Computed values

At the r²SCAN level, TiCoC in P-62m shows an E_form of -0.43 eV/atom.
At the r²SCAN+U level, Sr2NpHfO6 in C2/m, no. 12 shows an energy above the convex hull of 30 meV/atom and a D_calc of 7.67 g/cm³.
At the r²SCAN level, epsilon-diiron nitride in P-31m, no. 162 shows a magnetization M of 0.63 Bohr magnetons per atom. Experimentally, Fe2N (ζ, Pbcn) has a saturation moment per atom of 0.033 μB.
At the HISS level, Zn3MoN4 in I-42m, no. 121 (remark: doubtful) shows a hole effective mass (harmonic mean over directions) of 0.800 m_e.